DFT results

PBE+D3 run on Li2ZnGe2O6 [P2] finished: conventional cell volume (Z = 1) = 160.3 Å³, volume per atom = 14.57 Å³
GGA-PBEsol run on Sc2PbN [P63/mmc] finished: unit cell volume = 136.6 Å³, number of atoms in the cell = 8
r2SCAN+SOC run on TaHf6 [I4/mmm] finished: unit-cell volume = 304.8 Å³, number of formula units Z = 2
PET-OMat-S (machine-learned potential) run on Fe2NiSi [P4/mmm] finished: unit cell volume = 44.63 Å³, number of formula units Z = 1
PET-MAD-S 1.6 (machine-learned potential) run on CaHfF6 [Fm-3m] finished: unit cell volume = 614.3 Å³, number of formula units Z = 4
r2SCAN meta-GGA run on PbCd5Se6 [R3] finished: cell volume (hexagonal axes, Z = 3) = 1093 Å³, volume per atom = 30.35 Å³
rev-vdW-DF2 run on HfSeI [P42/mmc] finished: cell volume V (Z = 4) = 325.0 Å³
SevenNet-l3i5+D3(BJ) (machine-learned potential) run on KLaSn2O6 [P4/mmm] finished: cell volume V = 135.8 Å³, number of atoms in the cell = 10
BEEF-vdW run on 1T-SiTe2 finished: unit cell volume (3 atoms) = 88.22 Å³
HSE06 hybrid DFT run on NbWGe2Si2 [C2/m] finished: cell volume = 176.3 Å³, number of formula units Z = 2
r2SCAN meta-GGA run on Ti2WAl [Fm-3m] finished: unit cell volume (16 atoms) = 254.6 Å³, volume per atom = 15.91 Å³
GGA-PBEsol run on TaMo2C3 [P63/mmc] finished: unit-cell volume = 125.9 Å³, number of formula units Z = 2